Computed values

Within the Bethe-Salpeter equation (on r²SCAN's bands), pyrochlore Y₂Ti₂O₇ is found to have a BSE binding energy of the lowest singlet exciton of 0.415 eV, an energy of the first bright exciton relative to the lowest singlet exciton of 0.000 meV, an offset above S1 of the lowest singlet exciton that is not optically dark of 0.000 meV, a total oscillator strength density of the lowest-lying bright exciton of 6.04 per nm³, a first bright exciton's oscillator strength in its most strongly absorbed polarisation of 6.0 per nm³ and a singlet–triplet exchange splitting of the lowest exciton of 68.3 meV. Within the Bethe-Salpeter equation (on r²SCAN's bands), orthorhombic MgSiN₂ is found to have a BSE binding energy of the lowest singlet exciton of 0.366 eV, an offset above S1 of the lowest singlet exciton that is not optically dark of 130 meV and an energy of the first bright exciton relative to the lowest singlet exciton of 130 meV.